{"formula": "orthorhombic Cs2Co3S4", "sg": "Ibam", "xc": "DFT (r2SCAN)", "B/G": 1.71, "longitudinal wave speed c_L [km s⁻¹]": 3.75, "transverse speed of sound [km s⁻¹]": 2.15, "Debye sound velocity v_D [km s⁻¹]": 2.39, "Debye temperature [K]": 244, "κ_ph,min [W m⁻¹ K⁻¹]": 0.53}
{"formula": "Sc2TiZn6", "sg": "P6/mmm", "case": "(10-10) surface, 12.8 Å film", "xc": "DFT (r2SCAN)", "WF [eV]": 4.32}
{"formula": "triclinic MgGaAlSeS2Te", "sg": "P1", "case": "under biaxial strain of +0.8% in the (001) plane", "xc": "DFT-PBEsol", "remark": "without LO-TO splitting", "highest Γ-point phonon frequency [cm^-1]": 430}
{"formula": "tetragonal FeGa4Al", "sg": "I4/mcm", "xc": "DFT (r2SCAN)", "electronic DOS at the Fermi energy [per eV per atom]": 0.33}
{"formula": "HfZr2Se6", "sg": "P-31m", "xc": "r2SCAN+rVV10", "C11 [GPa]": 121, "C12 [GPa]": 24.6, "C13 [GPa]": 8.9, "C33 [GPa]": 37.7, "C44 [GPa]": 11.3, "C15 [GPa]": 3.3}
{"formula": "fergusonite lutetium niobate", "sg": "C2/c", "case": "electron self-trapping", "xc": "DFT (r2SCAN)", "self-trapping energy [eV]": 0.65, "level position below the CBM [eV]": 1.51, "structural distortion energy ΔE_dist [eV]": 0.86, "hopping energy barrier E_hop [eV]": 0.21}
{"formula": "MoxW1−xTe2 (x = 0.5)/WS2 vdW heterojunction", "xc": "r2SCAN+rVV10 with HSE06 band edges", "remark": "this method failed a lab check: barrier for holes", "valence-band offset (bottom layer minus the top layer) [eV]": -0.910}
{"formula": "tetragonal BaCu2S2", "experiment": "BaCu2S2 (α, Pnma): band gap = 2.3 eV", "xc": "hybrid DFT (HSE06)", "calculated minimum vertical gap between the valence and conduction bands [eV]": 1.45, "calculated band gap with SOC [eV]": 1.44}
{"formula": "KTaO3/AgNbO3 on SrTiO3(001)", "xc": "a dielectric-dependent hybrid + spin-orbit coupling", "remark": "this method failed a lab check: barrier for electrons", "conduction-band offset (second layer minus the first layer) [eV]": -0.572}
{"formula": "Cs2HgZrSe4", "sg": "Fddd", "xc": "r2SCAN+rVV10", "energy above the convex hull [meV atom⁻¹]": 37, "cohesion energy [eV per atom]": 3.65, "ρ [g/cm³]": 4.99, "energy of formation including the spin-orbit interaction [eV per atom]": -1.269}
{"formula": "NdOCl", "sg": "P4/nmm", "case": "Fe on Nd's site, in the growth that favours it most", "xc": "r2SCAN with HSE06 band edges", "defect formation energy at the valence band maximum (q = -1) [eV]": 4.04, "defect formation energy at the valence band maximum (q = -2) [eV]": 9.92, "defect formation energy at the valence band maximum (q = -3) [eV]": 16.47}
{"formula": "melt-quenched amorphous Si–N (42.9 at.% Si and 57.1 at.% N)", "case": "point defect N_{i}", "xc": "hybrid DFT (HSE06)", "remark": "this method missed its lab check in oxides; a learned potential made the glass", "site-to-site standard deviation of the vertical transition level (+1 → 0) relative to the valence band maximum [eV]": 0.72, "site-to-site standard deviation of the vertical transition level (0 → -1) relative to the valence band maximum [eV]": 1.07, "site-to-site standard deviation of the vertical transition level (-2 → -3) relative to the valence band maximum [eV]": 0.85}
{"formula": "SrNb2O4", "sg": "Pbcm", "case": "Cl on O's site, site 4d at 0.49 0.65 0.25", "xc": "DD-RSH-CAM", "remark": "further charges may be stable", "(0/+1) charge transition level above the VBM [eV]": 0.90, "(0/+1) charge transition level below the CBM [eV]": 1.15, "(−1/0) charge transition level above the VBM [eV]": 1.06, "(−1/0) charge transition level below the CBM [eV]": 0.99}
{"formula": "orthorhombic Ba2Fe2O5 (dibarium ferrite)", "sg": "Imma", "xc": "r2SCAN+U", "mean phonon frequency ⟨ω⟩ for Ba atoms [cm^-1]": 113, "mean phonon frequency ⟨ω⟩ for Fe atoms [cm^-1]": 245, "mean phonon frequency ⟨ω⟩ for O atoms [cm^-1]": 357}
{"formula": "orthorhombic TiSnS3", "sg": "Pnma", "xc": "rev-vdW-DF2", "net magnetization [μB/atom]": 0.00}
{"formula": "TiAl3(001)/TiN(100) stack", "xc": "r2SCAN+rVV10", "work of separation per unit area [J m⁻²]": 2.09, "shortest interatomic distance across the interface [angstrom]": 2.07, "work function difference (film minus the substrate) [eV]": 1.58}